DFT results

Cu1 Ge3 Y2 in Fmmm | r2SCAN+rVV10 | volume of the conventional unit cell (48 atoms): 942.2 Å³